## SrBiFeTiO6 in R3
HSE06 results
theoretical band gap: 3.63 eV

## Al$_3$Ga$_3$As$_2$Sb$_4$ in P3m1, no. 156
PBEsol+D3 results
theoretical band gap: 0.00 eV

## PrAlO3 in R-3c
HSE06 results
remark: 4f levels left out
theoretical band gap: 5.45 eV

## Rh$_2$CuF$_{11}$ in Iba2, no. 45
r²SCAN+rVV10 results
theoretical band gap: 0.08 eV

## Mo$_4$NiNb in Cmmm, no. 65, on the lattice of NbWMo4
r2SCAN results
theoretical band gap: 0.00 eV

## MoCdTeO$_6$ in P$\bar{4}$2$_1$m, no. 113
HSEsol results
theoretical band gap: 4.39 eV
experiment: band gap = 3.59 eV (tetragonal)

## Pb3Te2Se in P-3m1
HSE06 results
theoretical band gap: 1.00 eV

## BiTl$_2$YS$_4$ in P2/m, no. 10
GW (G₀W₀@PBEsol) results
theoretical band gap: 1.35 eV